PBEsol predicts that PdRh3 (No. 221) has a polycrystalline longitudinal sound velocity of 5.945 km s⁻¹, a shear sound speed (polycrystalline) of 3.208 km s⁻¹ and a Debye temperature ΘD from the average sound velocity of 445.0 K.
PBEsol gives SrMg2N2 (P-3m1) (+0.8% biaxial strain in the (0001) plane) a polycrystalline longitudinal sound velocity of 7.101 km s⁻¹, a shear sound speed (polycrystalline) of 4.375 km s⁻¹ and a Debye temperature ΘD from the average sound velocity of 590.9 K.
PET-OMat-S (machine-learned potential) gives AlMoCo4 (No. 216) a polycrystalline longitudinal sound velocity of 6.169 km s⁻¹, a shear sound speed (polycrystalline) of 3.174 km s⁻¹ and a Debye temperature ΘD from the average sound velocity of 464.9 K.
PBEsol predicts that chalcopyrite Ga2PAs has a polycrystalline longitudinal sound velocity of 5.272 km s⁻¹, a shear sound speed (polycrystalline) of 3.173 km s⁻¹ and a Debye temperature ΘD from the average sound velocity of 376.8 K.